Simulation summary

## TiNbRu$_3$Ga (#38)
vdW-DF2 results
conventional cell volume (Z = 2): 189.7 Å³
volume per atom: 15.81 Å³

## TlPdTe (#62)
r2SCAN meta-GGA results
conventional cell volume: 301.8 Å³
number of atoms in the cell: 12
volume per atom: 25.15 Å³